r2SCAN+rVV10 gives CTe₂ (carbon ditelluride) [Cmce] an energy relative to the Pa-3 structure of -13.43 meV/atom.